Electron carriers in Rb3ScF6 (rubidium hexafluoroscandate) (space group Fm-3m) was studied in r²SCAN + spin-orbit coupling, where its highest power factor over relaxation time (300 K) equals 3.1 ×10¹⁰ W/(m K² s), its highest power factor over relaxation time (600 K) equals 8.4 ×10¹⁰ W/(m K² s) and its highest power factor over relaxation time (900 K) equals 15 ×10¹⁰ W/(m K² s).
Within HSE06 + spin-orbit coupling, valence-band holes in InZn2AgS4 (space group I-42m) is found to have a highest power factor over relaxation time (with a coefficient of at least 100 microvolt per K, 300 K) of 15 ×10¹⁰ W/(m K² s).
Electrons in BaAu2 (space group P6/mmm) was studied in HSE06 + spin-orbit coupling, where its highest power factor over relaxation time (300 K) equals 1.8 ×10¹⁰ W/(m K² s), its highest power factor over relaxation time (600 K) equals 5.4 ×10¹⁰ W/(m K² s) and its highest power factor over relaxation time (900 K) equals 10 ×10¹⁰ W/(m K² s).
Valence-band holes in wurtz-stannite CZSiS was studied in r²SCAN + spin-orbit coupling, where its highest power factor over relaxation time (300 K) equals 7.1 ×10¹⁰ W/(m K² s), its highest power factor over relaxation time (600 K) equals 24 ×10¹⁰ W/(m K² s) and its highest power factor over relaxation time (900 K) equals 38 ×10¹⁰ W/(m K² s).
Within HSE06 + spin-orbit coupling, holes in Ba2InSbSe5 (space group Cmc21) is found to have a highest power factor over relaxation time (300 K) of 9.3 ×10¹⁰ W/(m K² s), a highest power factor over relaxation time (600 K) of 20 ×10¹⁰ W/(m K² s) and a highest power factor over relaxation time (900 K) of 26 ×10¹⁰ W/(m K² s).
Valence-band holes in AuCoSe2 (space group R-3m) was studied in HSE06 + spin-orbit coupling, where its highest power factor over relaxation time (with a coefficient of at least 100 microvolt per K, 300 K) equals 2.5 ×10¹⁰ W/(m K² s), its highest power factor over relaxation time (with a coefficient of at least 100 microvolt per K, 600 K) equals 7.0 ×10¹⁰ W/(m K² s) and its highest power factor over relaxation time (with a coefficient of at least 100 microvolt per K, 900 K) equals 16 ×10¹⁰ W/(m K² s).
Valence-band holes in monoclinic distrontium silicate was studied in HSE06 + spin-orbit coupling, where its highest power factor over relaxation time (300 K) equals 8.1 ×10¹⁰ W/(m K² s), its highest power factor over relaxation time (600 K) equals 11 ×10¹⁰ W/(m K² s) and its highest power factor over relaxation time (900 K) equals 12 ×10¹⁰ W/(m K² s).
Electrons in Li2CdGeO4 (space group Pmn21) was studied in r²SCAN + spin-orbit coupling, where its highest power factor over relaxation time (300 K) equals 2.5 ×10¹⁰ W/(m K² s), its highest power factor over relaxation time (600 K) equals 7.0 ×10¹⁰ W/(m K² s) and its highest power factor over relaxation time (900 K) equals 13 ×10¹⁰ W/(m K² s).
Within r²SCAN + spin-orbit coupling, valence-band holes in hexagonal barium dibromide is found to have a highest power factor over relaxation time (300 K) of 12 ×10¹⁰ W/(m K² s), a highest power factor over relaxation time (600 K) of 19 ×10¹⁰ W/(m K² s) and a highest power factor over relaxation time (900 K) of 22 ×10¹⁰ W/(m K² s).
Within r²SCAN + spin-orbit coupling, holes in SrMgF4 (space group Cmc21) (remark: The holes are so heavy that they may hop rather than move in bands, which the calculation assumes) is found to have a highest power factor over relaxation time (300 K) of 15 ×10¹⁰ W/(m K² s), a highest power factor over relaxation time (600 K) of 17 ×10¹⁰ W/(m K² s) and a highest power factor over relaxation time (900 K) of 16 ×10¹⁰ W/(m K² s).
Within HSE06 + spin-orbit coupling, valence-band holes in AlSb (aluminium antimonide) (space group P42/mnm) is found to have a highest power factor over relaxation time (300 K) of 4.2 ×10¹⁰ W/(m K² s), a highest power factor over relaxation time (600 K) of 13 ×10¹⁰ W/(m K² s) and a highest power factor over relaxation time (900 K) of 28 ×10¹⁰ W/(m K² s).
Within r²SCAN + spin-orbit coupling, holes in CaAlH5 (space group P21/c) is found to have a highest power factor over relaxation time (300 K) of 6.2 ×10¹⁰ W/(m K² s), a highest power factor over relaxation time (600 K) of 16 ×10¹⁰ W/(m K² s) and a highest power factor over relaxation time (900 K) of 24 ×10¹⁰ W/(m K² s).
Within r²SCAN + spin-orbit coupling, electrons in CuGaSeS (space group I212121) is found to have a highest power factor over relaxation time (300 K) of 1.4 ×10¹⁰ W/(m K² s), a highest power factor over relaxation time (600 K) of 3.8 ×10¹⁰ W/(m K² s) and a highest power factor over relaxation time (900 K) of 7.0 ×10¹⁰ W/(m K² s).
Within HSE06 + spin-orbit coupling, electron carriers in Ti3Ba4O10 (space group I4/mmm) is found to have a highest power factor over relaxation time (300 K) of 8.0 ×10¹⁰ W/(m K² s), a highest power factor over relaxation time (600 K) of 17 ×10¹⁰ W/(m K² s) and a highest power factor over relaxation time (900 K) of 29 ×10¹⁰ W/(m K² s).
Within r²SCAN + spin-orbit coupling, holes in příbramite (CuSbSe2) (space group Pnma) (remark: The undoped crystal's own electrons and holes change the coefficient by 10 μV/K or more up to 10¹⁸ per cm³ at 600 K and up to 10²⁰ at 900 K, and the second set's often at heavier doping and lower temperature too. Those values, of which some even have their sign reversed, hang on the gap, and on giving electrons and holes the same relaxation time. r2SCAN usually makes a gap too narrow) is found to have a highest power factor over relaxation time (300 K) of 11 ×10¹⁰ W/(m K² s), a highest power factor over relaxation time (600 K) of 30 ×10¹⁰ W/(m K² s) and a highest power factor over relaxation time (900 K) of 48 ×10¹⁰ W/(m K² s).
Within HSE06 + spin-orbit coupling, valence-band holes in BeCaB2O5 (space group P21/c) (remark: The holes are so heavy that they may hop rather than move in bands, which the calculation assumes) is found to have a highest power factor over relaxation time (300 K) of 8.5 ×10¹⁰ W/(m K² s), a highest power factor over relaxation time (600 K) of 13 ×10¹⁰ W/(m K² s) and a highest power factor over relaxation time (900 K) of 14 ×10¹⁰ W/(m K² s).